formula; space group; functional; remark; net magnetic moment [μB per formula unit]
monoclinic rhodium vanadate (RhVO4); P21/c; DFT-r2SCAN; -; 0.00
cubic Fe4MnW; F-43m; DFT-r2SCAN; -; 12.13
orthorhombic NiCoSrBaO5; Pmmm; DFT-PBE; another spin order may be lower; 4.21
triclinic PtGe15Te8Se8; P1; r2SCANh; -; 0.00
monoclinic CrPoBr; P21/m; r2SCAN+rVV10; -; 0.00
Fe5SnN6; C2/m; DFT (LDA); another spin order may be lower; 12.17
SrRuFeO6; P312; DFT-PBEsol; doubtful; 0.04
tetragonal InMn2; I4/mmm; DFT-r2SCAN; -; 0.00
monoclinic Th3YCa2Sb6; C2/m; DFT-r2SCAN; -; 0.00
CdZnTeS; P3m1; DFT-HSE06; -; 0.00
orthorhombic NpKF4; Cmmm; r2SCAN+U; -; 0.00
monoclinic NaMoO5P; C2/c; r2SCAN+U; -; 0.00
cubic AlZr3; Pm-3m; AM05; -; 0.00
trigonal AlAcSiH; P3m1; DFT-r2SCAN; -; 0.00
Ba6Si2OS; R-3; r2SCAN+rVV10; -; 0.00
monoclinic MoZrS4; P2/m; rVV10; another spin order may be lower; 0.65
orthorhombic RuPuCsO6; Imma; r2SCAN+U; -; 2.00
rhombohedral Ba2Te; R-3m; DFT-r2SCAN; -; 0.00
monoclinic UPb3O6; C2/c; DFT-r2SCAN; -; 0.00
rhombohedral TaTi2C2; R-3m; DFT-r2SCAN; -; 0.7
TcBr3; Pmmn; r2SCAN+rVV10; -; 0.00
Co3Si; Fm-3m; PBEsol+SOC; -; 3.74
tetragonal CdAgZr2; P4mm; DFT-r2SCAN; -; 0.00
tetragonal BeCu2S2; I-42d; r2SCAN+rVV10; -; 0.00
tetragonal RuCaO4; I41/a; PBEsol+SOC; -; 0.00
K3BaMgSi; P-3m1; DFT-r2SCAN; the magnetic order is undecided; 0.03
tetragonal SnCo4Sc5; P4/mmm; DFT-HSE06; doubtful; 1.36
AlB2-type niobium diboride; -; r2SCAN+rVV10; -; 0.00
orthorhombic Co6Fe; Cmcm; DFT-PBEsol; another spin order may be lower; 12.12
CePdBi; P63/mmc; DFT-PBEsol; -; 1.00
monoclinic Nb4Hf3Sr2Ba2O15; P21/c; DFT-r2SCAN; -; 0.00
rhombohedral V2NbTaSe6; R3; DFT-HSE06; another spin order may be lower; 4.0